First-principles data

LaAlB2O6 [No. 148]
functional: HSE06+BSE
remark: doubtful
binding energy of the lowest direct exciton: 1.415 eV
energy of the lowest bright exciton: 6.328 eV
refractive index at 589 nm with excitons: 1.812

Nb2O2F3 [No. 15]
functional: DFT-r2SCAN
quadrupole coupling size (O): 0.887 MHz
highest NQR line (O): 0.256 MHz

C8H18N2O12Se2V2 [No. 2]
functional: r²SCAN+U+rVV10
electron mass (at 7° from the normal to the ab plane): 14 m_e

CsUZrTe5 [No. 51], sheared by +1.5% between the [001] and [010] axes
functional: HISS
remark: doubtful
net moment: 0.30 μB/atom